DFT results

Compound; Symmetry; System; Method; Result
tetragonal nickel platinum germanide (Ni9Pt2Ge); #123; -; r²SCAN; "distance to the convex hull 21 meV per atom; E_coh 4.88 eV atom⁻¹; DOS at EF 1.05 per eV per atom; bare Sommerfeld coefficient 29.6 mJ/(mol K²); volumetric mass density 11.81 g cm⁻³; formation energy E_f calculated with spin–orbit coupling (SOC) -0.119 eV atom⁻¹"
tetragonal cesium sodium telluride (CsNaTe); #129; -; r2SCAN+rVV10; "phonon contribution to the entropy (T = 50 K) 33.9 J/(mol K); phonon contribution to the entropy (T = 100 K) 72.0 J/(mol K); phonon contribution to the entropy (T = 200 K) 119.4 J/(mol K); phonon contribution to the entropy (T = 298 K) 148.2 J/(mol K); phonon contribution to the entropy (T = 600 K) 200.1 J/(mol K); phonon contribution to the entropy (T = 1000 K) 238.2 J/(mol K)"
Sr6RhBi2; P-62m; -; r2SCAN+rVV10; "distance to the convex hull 56 meV per atom; E_coh 3.17 eV atom⁻¹; DOS at EF 0.48 per eV per atom; bare Sommerfeld coefficient 10.17 mJ/(mol K²); volumetric mass density 5.40 g cm⁻³"
Ni7Mg; Fm-3m; -1% biaxial strain in the (001) plane; PBEsol+DMFT; electronic specific heat coefficient 103.20 mJ/(mol K²)